| Crystal | Symmetry | Functional | Result |
|---|---|---|---|
| alpha-KNO3 | Pnma | r²SCAN | conventional cell volume 310.4 Å³; number of formula units Z 4 |
| orthorhombic Cu<sub>2</sub>TiTe<sub>3</sub> | Imm2, orthorhombic | r²SCAN | unit-cell volume 326.2 Å³; number of formula units Z 2 |
| trigonal La<sub>6</sub>MgGe<sub>2</sub>S<sub>14</sub> | P3, trigonal | r²SCAN | unit cell volume (23 atoms) 547.4 Å³ |
| tetragonal Pd<sub>5</sub>CdAs | P4/mmm, tetragonal | MS-PBEl | cell volume (7 atoms) 112.0 Å³ |
| monoclinic AcBeUN<sub>3</sub> | P2<sub>1</sub>/m, monoclinic | r²SCAN | cell volume V (Z = 2) 181.4 Å³ |
| Cd4SeTe3 | R3m | LDA | unit cell volume (hexagonal axes, 24 atoms) 768.1 Å³; volume per atom 32.00 Å³ |
| tetragonal Al<sub>3</sub>N<sub>2</sub>As | I-4m2, tetragonal | PET-OMAD-S (machine-learned potential) | unit cell volume (12 atoms) 164.7 Å³ |
| monoclinic Hf<sub>2</sub>SSe<sub>2</sub>Te | Pm, monoclinic | HSE06+D3(BJ) | volume of the conventional unit cell 147.8 Å³; number of formula units Z 1; volume per atom 24.63 Å³ |
| cubic Rh<sub>2</sub>CuGa | Fm-3m, cubic | r2SCAN-L | unit cell volume (16 atoms) 213.6 Å³; volume per atom 13.35 Å³ |
| tetragonal Co<sub>2</sub>ZrSi<sub>2</sub> | I4/mmm, tetragonal | LDA | unit-cell volume 129.0 Å³; number of formula units Z 2; volume per atom 12.90 Å³ |
| BeWO4 | F-43m | HSE06 | unit cell volume 473.8 Å³; number of formula units Z 4 |
| monoclinic Y<sub>4</sub>CoIr<sub>3</sub>Al<sub>4</sub> | Pm, monoclinic | r²SCAN | unit-cell volume (12 atoms) 226.2 Å³ |
| tetragonal ordered Gd<sub>2</sub>Mg<sub>0.5</sub>Zn<sub>0.5</sub> | P4/mmm, tetragonal | PBE | conventional cell volume 170.9 Å³; number of atoms in the cell 6 |
| rhombohedral NaBa<sub>3</sub>PdO<sub>6</sub> | R-3c, rhombohedral | r²SCAN | cell volume (hexagonal axes) 1051 Å³; number of formula units Z 6 |
| Zn11SnTe8Se4 | P1 | r2SCAN+rVV10 | unit cell volume 644.2 Å³; number of atoms in the cell 24 |
| BaTi3Nb4O17 | Cmcm | r²SCAN | unit cell volume 1265 Å³; number of atoms in the cell 100 |
| cubic W | Pm-3n, cubic | HSE06 | cell volume V 128.3 Å³; number of atoms in the cell 8 |
| tetragonal NbRu<sub>8</sub> | I4/mmm, tetragonal | PBEsol | unit cell volume (Z = 2) 249.0 Å³ |
| Pb3SrO4 | Pm-3m | HSE06 | cell volume V (Z = 1) 140.3 Å³ |
| tetragonal TaAu<sub>8</sub> | I4/mmm, tetragonal | r²SCAN | unit-cell volume 320.0 Å³; number of atoms in the cell 18 |
| RhAg2CuAl4 | P3m1 | HSE06 | unit cell volume (8 atoms) 125.5 Å³; volume per atom 15.69 Å³ |
| KRb2TlCl6 | R-3 | WC | cell volume (hexagonal axes) 949.9 Å³; number of atoms in the cell 30; volume per atom 31.66 Å³ |
| Zn4SSeTe2 | No. 8 | N12 | volume of the unit cell 390.9 Å³; number of formula units Z 2 |
| hcp Ag | P6<sub>3</sub>/mmc, hexagonal | GFN1-xTB (tight binding) | volume of the unit cell (2 atoms) 37.83 Å³ |